{"compound": "beta-GaS", "method": "r2SCAN", "D_calc [g/cm3]": 3.75, "decomposition energy ΔEd (compound minus competing phases) [meV atom⁻¹]": -99, "experiment": "density = 3.75 g/cm³ (hexagonal)"}
{"compound": "Y4Zr3O12", "space_group": "P-1, No. 2", "method": "r2SCAN", "D_calc [g/cm3]": 5.41, "decomposition energy ΔEd (compound minus competing phases) [meV atom⁻¹]": -13, "atomisation energy per atom [eV/atom]": 7.40}
{"compound": "Eu2MgIn", "space_group": "Fm-3m", "method": "r2SCAN", "D_calc [g/cm3]": 5.93, "decomposition energy ΔEd (compound minus competing phases) [meV atom⁻¹]": -12, "atomisation energy per atom [eV/atom]": 2.49, "electronic DOS g(EF) [per eV per atom]": 0.72}
{"compound": "CaAs2O6", "space_group": "Fddd, No. 70", "system": "ISPIN = 1", "method": "r2SCAN+rVV10", "D_calc [g/cm3]": 4.68, "atomisation energy per atom [eV/atom]": 4.77}
{"compound": "KCl3", "space_group": "P4/nmm", "method": "r2SCAN", "D_calc [g/cm3]": 1.77, "decomposition energy ΔEd (compound minus competing phases) [meV atom⁻¹]": 43, "atomisation energy per atom [eV/atom]": 2.34}
{"compound": "CeNiZn", "space_group": "P-62m", "method": "r2SCAN", "D_calc [g/cm3]": 8.12, "atomisation energy per atom [eV/atom]": 3.73, "electronic DOS g(EF) [per eV per atom]": 1.06}
{"compound": "MgGaSe2Br", "space_group": "P63mc, No. 186", "method": "r2SCAN+rVV10", "D_calc [g/cm3]": 4.46, "decomposition energy ΔEd (compound minus competing phases) [meV atom⁻¹]": 6, "atomisation energy per atom [eV/atom]": 3.50}
{"compound": "EuPtIn", "space_group": "Pnma, No. 62", "method": "PBE", "D_calc [g/cm3]": 10.76, "decomposition energy ΔEd (compound minus competing phases) [meV atom⁻¹]": -42, "atomisation energy per atom [eV/atom]": 4.13, "electronic DOS g(EF) [per eV per atom]": 1.02}
{"compound": "Ti2CO", "space_group": "R-3m", "method": "PBE", "D_calc [g/cm3]": 5.08, "atomisation energy per atom [eV/atom]": 7.15, "electronic DOS g(EF) [per eV per atom]": 0.43}
{"compound": "UO3", "space_group": "P-1, No. 2", "method": "r2SCAN+rVV10", "D_calc [g/cm3]": 8.51, "atomisation energy per atom [eV/atom]": 6.81, "experiment": "density = 8.73 g/cm³ (ε, triclinic)"}
{"compound": "K2ZnTe2", "space_group": "Imm2", "method": "r2SCAN", "D_calc [g/cm3]": 3.60, "decomposition energy ΔEd (compound minus competing phases) [meV atom⁻¹]": 102, "atomisation energy per atom [eV/atom]": 2.49}
{"compound": "BaSrB4C4", "space_group": "I422, No. 97", "method": "r2SCAN", "D_calc [g/cm3]": 4.15, "atomisation energy per atom [eV/atom]": 6.23}
{"compound": "TlUOBr4", "space_group": "C2/m, No. 12", "method": "r2SCAN+rVV10", "D_calc [g/cm3]": 6.20, "decomposition energy ΔEd (compound minus competing phases) [meV atom⁻¹]": -42, "atomisation energy per atom [eV/atom]": 4.22}
{"compound": "double perovskite Cs2NaScCl6", "space_group": "Fm-3m, No. 225", "method": "r2SCAN+rVV10", "D_calc [g/cm3]": 3.22, "decomposition energy ΔEd (compound minus competing phases) [meV atom⁻¹]": -29, "atomisation energy per atom [eV/atom]": 3.96}
{"compound": "R-MnO2", "method": "r2SCAN", "D_calc [g/cm3]": 4.88, "decomposition energy ΔEd (compound minus competing phases) [meV atom⁻¹]": 9, "atomisation energy per atom [eV/atom]": 4.97, "experiment": "density = 4.874 g/cm³ (ramsdellite, from unit cell); MnO2 (phase not stated): cohesive energy = 4.5 eV per atom"}
{"compound": "MnTiO4", "space_group": "I41md, No. 109", "method": "PBE", "D_calc [g/cm3]": 4.60, "atomisation energy per atom [eV/atom]": 5.94}
{"compound": "BaMgSi", "space_group": "P63/mmc", "method": "r2SCAN", "D_calc [g/cm3]": 3.44, "atomisation energy per atom [eV/atom]": 3.19, "experiment": "BaMgSi (anti-PbFCl type, P4/nmm): density = 3.81 g/cm³ (directly measured density)"}
{"compound": "NaAgO2", "space_group": "C2/m", "method": "r2SCAN", "D_calc [g/cm3]": 5.20, "decomposition energy ΔEd (compound minus competing phases) [meV atom⁻¹]": 25}
{"compound": "V2OBr2", "space_group": "P-3m1, No. 164", "method": "r2SCAN+rVV10", "D_calc [g/cm3]": 5.26, "atomisation energy per atom [eV/atom]": 4.65}
{"compound": "Al5S2Cl", "space_group": "P3m1", "method": "r2SCAN+rVV10", "D_calc [g/cm3]": 2.28, "decomposition energy ΔEd (compound minus competing phases) [meV atom⁻¹]": 388, "atomisation energy per atom [eV/atom]": 3.72, "electronic DOS g(EF) [per eV per atom]": 0.23}
{"compound": "Ti(CN2)2", "space_group": "Pbcn, No. 60", "method": "r2SCAN+D4", "D_calc [g/cm3]": 2.24, "decomposition energy ΔEd (compound minus competing phases) [meV atom⁻¹]": 135}
{"compound": "K4NaNb3O10", "space_group": "Cm, No. 8", "method": "r2SCAN", "D_calc [g/cm3]": 3.37, "decomposition energy ΔEd (compound minus competing phases) [meV atom⁻¹]": 99, "atomisation energy per atom [eV/atom]": 5.41}
{"compound": "RbSn2F5", "space_group": "Imm2", "method": "r2SCAN+rVV10", "D_calc [g/cm3]": 4.90, "atomisation energy per atom [eV/atom]": 4.15}
{"compound": "Sr2NiSbO6", "space_group": "I4/m, No. 87", "method": "r2SCAN+U", "D_calc [g/cm3]": 6.17, "decomposition energy ΔEd (compound minus competing phases) [meV atom⁻¹]": 30}